With r2SCAN meta-GGA, we obtain for orthorhombic CaSrTi2O6 in Amm2 a unit cell volume of 235.5 Å³, a number of atoms in the cell of 20 and a volume per atom of 11.78 Å³.
With PET-MAD-S 1.6 (machine-learned potential), we obtain for tetragonal Mo6IrAl in P4/mmm a unit cell volume (8 atoms) of 121.6 Å³.
With r2SCAN meta-GGA, we obtain for benitoite-type BaSi4O9 a unit cell volume (Z = 2) of 344.1 Å³.
Calculations on Ca2OS in Pmmn with GGA-PBEsol yield a unit cell volume of 149.4 Å³ and a number of formula units Z of 2.
With r2SCAN meta-GGA, we obtain for rhombohedral Ga2O3 in R3m a unit cell volume (hexagonal axes) of 152.8 Å³, a number of formula units Z of 3 and a volume per atom of 10.19 Å³.
Calculations on hexagonal TaVMoP3 in P-6 with GGA-PBEsol yield a unit cell volume (Z = 1) of 85.14 Å³.
With r²SCAN+D4, we obtain for AlCu in P6/mmm a unit cell volume of 88.28 Å³ and a number of atoms in the cell of 6.
With EAM (force field), we obtain for L10 FeNi in P4/mmm a unit cell volume (Z = 1) of 20.64 Å³.